NdThGeP (I41md) by r²SCAN+rVV10 -> cell volume 426.4 Å³, number of formula units Z 4
rhombohedral NaNCO (R-3, rhombohedral) by PBEsol -> cell volume (hexagonal axes) 1305 Å³, number of formula units Z 18
Cs2Al2CH2Te3 (P2/c) by r2SCAN -> cell volume 2418 Å³, number of formula units Z 8
orthorhombic YbAl2Se4 (Cccm, orthorhombic) by r2SCAN -> cell volume 701.1 Å³, number of formula units Z 4
cubic CuAlC4N4 (P-43m, cubic) by PBEsol -> cell volume (Z = 1) 195.9 Å³, volume per atom 19.59 Å³
orthorhombic Sn (Imma, orthorhombic) by PET-MAD-S 1.6 (machine-learned potential) -> cell volume (4 atoms) 109.9 Å³
orthorhombic Ti5Mo (Cmmm, orthorhombic) by PET-OMat-S (machine-learned potential) -> cell volume 203.4 Å³, number of atoms in the cell 12, volume per atom 16.95 Å³
orthorhombic NiAl3 (Cmcm, orthorhombic) by HSE06 -> cell volume (16 atoms) 231.1 Å³
orthorhombic AsVO4 (Cmcm, orthorhombic) by LDA -> cell volume 264.2 Å³, number of formula units Z 4
orthorhombic CaGe (Cmcm, orthorhombic) by OFR2 -> cell volume 192.0 Å³, number of atoms in the cell 8
tetragonal Tl3AlF6 (I4/mmm, tetragonal) by r2SCAN -> cell volume 356.6 Å³, number of formula units Z 2
ZrTi6PtSi8 (Pm) by r2SCAN -> cell volume (Z = 1) 242.4 Å³
monoclinic TaW2Mo8 (C2/m, monoclinic) by r2SCAN -> cell volume (Z = 2) 349.1 Å³
tetragonal Zn2GeSe4 (I-42m, tetragonal) by LDA -> cell volume 318.9 Å³, number of atoms in the cell 14
Pb2HgCrO6 (Cmc21) by r2SCAN -> cell volume (Z = 4) 675.6 Å³
hexagonal HfS2 (P63mc, hexagonal) by PET-OMAD-S+D3(BJ) (machine-learned potential) -> cell volume (6 atoms) 123.3 Å³
LiRh2In (Fm-3m) by vdW-DF-cx -> cell volume (16 atoms) 238.9 Å³, volume per atom 14.93 Å³
ZrSn3F10 (Cmcm) by r2SCAN -> cell volume 834.4 Å³, number of atoms in the cell 56
monoclinic RbKAu2S6 (C2, monoclinic) by r²SCAN+rVV10 -> cell volume 526.0 Å³, number of formula units Z 2
Rh (Cmcm) by MEAM (force field) -> cell volume 221.7 Å³, number of atoms in the cell 16
trigonal Sn2PtS4Se2 (P3m1, trigonal) by r²SCAN+D3(BJ) -> cell volume (Z = 1) 202.7 Å³, volume per atom 22.52 Å³
NiSnO2 (P63/mmc) by PBEsol (remark: not the ground state; doubtful) -> cell volume (8 atoms) 99.11 Å³, volume per atom 12.39 Å³
orthorhombic TaNbP2 (Imm2, orthorhombic) by PBE -> cell volume 127.5 Å³, number of formula units Z 2
cubic perovskite CsSnF3 by PET-OMat-S (machine-learned potential) -> cell volume (Z = 1) 110.8 Å³